First-principles data

Formula; Symmetry; Case; Theory; Remark; Result
R-3m KLuS2(10-14) on I4/mmm Rb2HgO2(001); -; -; r2SCAN+rVV10; -; "interfacial work of separation 0.51 J m-2; shortest interatomic distance across the interface 2.31 Å; interface dipole barrier 4.08 eV"
orthorhombic K2AuAgO4; Amm2; -; PBEsol; doubtful; mh* (harmonic average over directions) 2.522 m₀
tetragonal Fe4Pd5; I4/mmm; (100) surface plane, 8.0 Å film; optB88-vdW; -; "density of states N(E) averaged over approximately EF ± 0.2 eV 0.954 states/eV per atom; spin polarization ratio near the Fermi energy -65.05 %; max. atomic spin moment ms 2.911 μB"
tetragonal Bi3S3O2; I4/mmm; +2.4% biaxial strain in the (001) plane, other dimensions held; PET-OMat-S+D3(BJ) (machine-learned potential); -; lowest zone-center optical phonon frequency (negative if imaginary) -41.90 cm⁻¹
α-PbO2-type MgF2; -; F interstitial, in the growth that favours it most; r2SCAN with HSE06 band edges; -; "charge-state +1 formation energy (EF at the VB maximum) 1.58 eV; charge-state 0 formation energy (EF at the VB maximum) 2.85 eV; charge-state -1 formation energy (EF at the VB maximum) 5.98 eV"
BaPt2BAs; I4mm; -; PET-OMat-S (machine-learned potential); -; bulk modulus B 74 GPa
trigonal TlSrMoF6; P-31c; -; r2SCAN+U; -; "in-plane electron effective mass m*ab 0.97 m₀; effective mass of electrons along the crystallographic c axis 0.61 m₀"
orthorhombic K2PbCu(NO2)6; Fmmm; -; r2SCAN; without LO-TO splitting; maximum zone-center phonon frequency (no LO-TO splitting) 1391 cm⁻¹
cubic BN(110) with a Mo3Te4(01-12) overlayer; -; -; r2SCAN+rVV10; this method failed a lab check: work of separation; interfacial work of separation 0.236 J m-2
AlInAs2(001) [zincblende (100)] on a BiOF(001) substrate; -; -; r2SCAN+rVV10 with HSE06 band edges; -; VBO (AlInAs2 − BiOF) 3.25 eV
tetragonal ordered UOI0.5Br0.5; P4mm; -; r2SCAN+rVV10; -; "per-atom electron population of the occupied I(5p) states 5.2; occupied I 5p band center relative to the valence band maximum -4.39 eV; per-atom electron population of the occupied Br(4p) states 5.3; occupied Br 4p band center relative to the valence band maximum -5.07 eV"
tetragonal Li2Sc2TiGa2H4; I4/mmm; -; r2SCAN; -; "largest site-resolved magnetic moment 0.45 μB; volume magnetization μ0M 0.00 T; unsigned degree of spin polarisation at EF 0.00 %; min(E_non-FM) − EFM -33 meV per magnetic atom"
tetragonal InAsS4; I-4; S-on-As antisite; r2SCAN+rVV10 with HSE06 band edges; -; emission FWHM at room temperature for hole capture in charge state -1 0.38 eV
monoclinic ZnAu2F8; P21/c; Au interstitial, in the growth that favours it most; r2SCAN with HSE06 band edges; -; defect formation energy with EF halfway between the VBM and CBM 1.75 eV
Mg2In5Bi; Pbam; -; r2SCAN; -; "avg. Bader vol. (Mg) 9.0 Å^3; avg. Bader vol. (In) 29.4 Å^3; avg. Bader vol. (Bi) 38.5 Å^3"
orthorhombic AgGaSeTe; I212121; -; TPSSh; -; theoretical bandgap 1.08 eV
Ti2Ge; I4/mcm; -; rev-vdW-DF2; -; lowest zone-center optical phonon frequency (negative if imaginary) 108.7 cm⁻¹
orthorhombic Y3GaS2; Immm; -; HSE06; -; "theoretical density 4.91 g/cm³; E_hull (compound itself excluded from the hull) 14 meV atom⁻¹"
half-Heusler LiAlGe; -; -; HSE06+SOC; -; "S (undoped, 300 K) -13 μV K⁻¹; S (undoped, 600 K) 4 μV K⁻¹; S (undoped, 900 K) 14 μV K⁻¹"
tetragonal CeOsSi; P4/nmm; -; r2SCAN; -; "elastic modulus c11 204 GPa; elastic modulus c12 66.9 GPa; elastic modulus c13 40.7 GPa; elastic modulus c33 104 GPa; elastic modulus c44 22.4 GPa; elastic modulus c66 112 GPa"
tetragonal SrPtSn2Si; I4mm; -; r2SCAN; -; "Vzz at the Sr nucleus 3.02 ×10²¹ V/m²; Sr quadrupolar asymmetry parameter ηQ 0.00; magnitude of the Sr quadrupole coupling constant 22.2 MHz; maximum strontium nuclear quadrupole resonance (NQR) frequency 3.71 MHz; Vzz at the Sn nucleus 18.9 ×10²¹ V/m²; Sn quadrupolar asymmetry parameter ηQ 0.38"
Cu3Au-type Mg3In; -; -; HISS; without LO-TO splitting; maximum zone-center phonon frequency (no LO-TO splitting) 241 cm⁻¹
BaZn2(PO4)2; P21/c; N on O's site, site 4e at 0.23 0.08 0.8; r2SCAN with HSE06 band edges; -; "transition level ε(1+/0) measured from the VBM 1.11 eV; transition level ε(1+/0) measured down from the CBM 5.00 eV; transition level ε(0/1-) measured from the VBM 2.89 eV; transition level ε(0/1-) measured down from the CBM 3.22 eV"
Ac3Al4Si6; P-3m1; -; r2SCAN; -; "per-atom electron population of the occupied Si(3p) states 3.0; silicon 3p band centre (filled states only, Fermi level at zero) -3.41 eV"